First-principles data

1. Ba2SrCaSe4 (P2/m): SevenNet-l3i5 (machine-learned potential) lowest q = 0 optical phonon frequency ν_opt (minus sign if imaginary) 51.89 cm⁻¹
2. trigonal CsNa₅Bi₂ (P3m1): PET-MAD-S 1.6 (machine-learned potential) lowest q = 0 optical phonon frequency ν_opt (minus sign if imaginary) 28.11 cm⁻¹